Computed values

pyrochlore yttrium dititanate by r²SCAN => depth of the self-trapped electron's level 1.44 eV, electron self-trapping energy 0.54 eV, depth of the level of an electron self-trapped on Ti 1.44 eV
monoclinic CsFeBP₂O₉H (P2₁/c) by r2SCAN+U shifted to the HSE06 gap => refractive index at long wavelengths 1.65, electronic permittivity 2.72, refractive index at 589 nm 1.68, birefringence at long wavelengths 0.026, birefringence at 589 nm 0.030, Abbe number 34
orthorhombic MgTl₂KF₅ (Immm) by r2SCAN shifted to the HSE06 gap => refractive index at long wavelengths 1.76, electronic permittivity 3.10, refractive index at 589 nm 1.81, birefringence at long wavelengths 0.081, birefringence at 589 nm 0.104, Abbe number 23
orthorhombic Ac₃SbS₆ (Cmc2₁), recoil-free γ-ray resonance absorption by antimony-121 by r2SCAN+rVV10 => isomer shift against InSb (Sb) -6.63 mm/s, quadrupole coupling (Sb) 5.26 mm/s, field gradient Vzz (Sb) -12.0 ×10²¹ V/m², field gradient's asymmetry (Sb) 0.52
ZrPdGeSi (Pmn21) by PBEsol => lowest optical phonon at the zone centre (negative if imaginary) 67.29 cm⁻¹
orthorhombic VCa₂O₄Cl (Pbcm), Vac_{V} by HSE06 (remark: further charges may be stable) => transition level above valence band (+2/+1) 1.05 eV, transition level below conduction band (+2/+1) 3.88 eV, transition level above valence band (+1/0) 2.31 eV, transition level below conduction band (+1/0) 2.62 eV, transition level above valence band (0/-1) 2.89 eV, transition level below conduction band (0/-1) 2.04 eV
RbLi2VS4 (Ama2) by r2SCAN+rVV10 shifted to the HSE06 gap => refractive index at long wavelengths 2.15, electronic permittivity 4.64, refractive index at 589 nm 2.34, birefringence at long wavelengths 0.042, birefringence at 589 nm 0.085, onset of direct absorption at 1 per μm 2.70 eV
triclinic Ca(HSeO₃)₂·H₂O (P1̄), at a temperature of 300 K by r²SCAN => cubic forces at classical thermal displacements percent of harmonic 18
tetragonal Zn₄Au₄Cu (I4/mmm) by r²SCAN => plasma frequency 7.99 eV, rms Fermi velocity 12.0 ×10⁵ m/s, resistivity times mean free path 9.55 ×10⁻¹⁶ Ω m², lowest plasma frequency 7.95 eV, highest plasma frequency 8.02 eV, resistivity times mean free path along best axis 9.39 ×10⁻¹⁶ Ω m²
TaNbRu2Sb2 (Pm) by r²SCAN => mean Bader charge (Ta) 1.34 e, mean Bader charge (Nb) 1.25 e, mean Bader charge (Ru) -1.16 e, mean Bader charge (Sb) -0.13 e
tetragonal Ni₆VSi (P4/mmm) by PBEsol => density of states within about 0.2 eV of the Fermi level 0.769 states/eV per atom, shear modulus (Hill average) 111.7 GPa, Young's modulus (Hill average) 289.9 GPa, elastic constant C11 342.6 GPa, elastic constant C12 184.2 GPa, elastic constant C13 190.5 GPa
orthorhombic Bi₂BaS₄ (Cmcm) by r2SCAN+rVV10 => elastic constant (C44) 19.7 GPa, elastic constant (C55) 24.8 GPa, elastic constant (C66) 44.4 GPa
monoclinic Ir₂La₃Ge₄ (C2/m) by r²SCAN => mean Bader basin volume (La) 22.0 Å³, mean Bader basin volume (Ir) 26.9 Å³, mean Bader basin volume (Ge) 21.8 Å³
tetragonal InZn₂Hf₃ (P4/mmm) by r²SCAN => resistivity from phonons at 300 K (in the basal plane) 30.44 μΩ cm, resistivity from phonons at 300 K (along c) 59.06 μΩ cm, electron-phonon coupling constant λ 0.505, electrons' mean free path at 300 K 4.292 nm
InCrO3 (Pnma) by r2SCAN+U => percent change of axes for 1 percent of volume (a) 0.24, percent change of axes for 1 percent of volume (b) 0.46, percent change of axes for 1 percent of volume (c) 0.30
trigonal Be₂MgN₂ (P3̄m1) by r²SCAN => mean Bader basin volume (Mg) 4.5 Å³, mean Bader basin volume (Be) 1.4 Å³, mean Bader basin volume (N) 15.3 Å³
(110) tetragonal NiTaHf surface (P4/mbm), spin-restricted by r²SCAN => surface energy 2.5 J/m2
orthorhombic SnZn₂Ca₆ (Immm) by r²SCAN => electrons per atom (filled shells, Zn 3d) 10, band centre from the Fermi level (filled shells, Zn 3d) -7.28 eV, electrons per atom (filled shells, Sn 5s) 1.8, band centre from the Fermi level (filled shells, Sn 5s) -7.00 eV, electrons per atom (filled shells, Sn 5p) 4.4, band centre from the Fermi level (filled shells, Sn 5p) -1.58 eV
Sc4MnPt5 (P4/mmm) by r²SCAN (remark: metallic, and in good metals electrons carry most of the heat) => bulk over shear modulus 3.43, longitudinal sound speed 4.28 km/s, transverse sound speed 1.96 km/s, mean sound speed 2.21 km/s, Debye temperature 255 K, minimum lattice thermal conductivity 0.69 W/(m K)
monoclinic BaB₂Se₄ (Cc) by r2SCAN+rVV10 => mean electron effective mass 1.30 m_e
CaMnRhP2 (I-4m2), +1% uniaxial strain along [100] by HSE06 => lowest optical phonon at the zone centre (negative if imaginary) 178.4 cm⁻¹
trigonal Nb₅Ti₂ScS₁₂ (P321) by r²SCAN => density 4.47 g/cm³, energy above competing phases 74 meV/atom, cohesive energy 5.54 eV/atom, states at Fermi level 0.31 per eV per atom
rhombohedral NiTi₂B₃ (R3̄m) by r²SCAN => formation energy -0.8 eV/atom
NaCrAsO (Pmma) by r²SCAN => formation energy -1.1 eV/atom
monoclinic ZrCrO₄ (P2/c) by r2SCAN+U => volume 10 Å³/atom
orthorhombic MoYN₃ (Cmcm), at a temperature of 300 K by r²SCAN => lattice thermal conductivity (a) 20 W/(m K), lattice thermal conductivity (b) 7.5 W/(m K), lattice thermal conductivity (c) 14 W/(m K)
monoclinic BeLiN (P2₁/c), Co_{Li} by r2SCAN with HSE06 band edges => zero phonon line (hole capture at charge 0) 2.09 eV, relaxation energy (hole capture at charge 0) 0.82 eV, mean phonon energy (hole capture at charge 0) 68 meV, lower bound on the Huang Rhys factor (hole capture at charge 0) 12.1, classical barrier to nonradiative capture (hole capture at charge 0) 0.49 eV, emission peak if radiative (hole capture at charge 0) 1.27 eV
orthorhombic tellurium disulfide (Ama2), light: 520, lifetime: 1, gap: HSE06, bands: semilocal, shift: -0.32 by HSE06, with r2SCAN's spin-orbit correction and a shift set by hand (remark: with an input set by hand) => theoretical band gap in the cell 1.92 eV
tetragonal Ir₂RhNb (P4/mmm), at the lattice parameters of NbRhCo₂ by SevenNet-l3i5 (machine-learned potential) (remark: without LO-TO splitting) => highest zone-center phonon frequency 282 cm-1
Sr2YTaO6 (P21/c), (010) surface, ending in O over O and SrO by r²SCAN => surface energy 1.3 J/m2
tetragonal SnPbLi₂S₂Se₂ (P4̄2₁m) by PET-OMat-S (machine-learned potential) => volume 26 Å³/atom
cubic Ga₄AsP₃ (P4̄3m), V_{P} by DD-RSH-CAM => transition level above valence band (+3/+1) 0.12 eV, transition level below conduction band (+3/+1) 1.84 eV, transition level above valence band (+1/-1) 0.85 eV, transition level below conduction band (+1/-1) 1.11 eV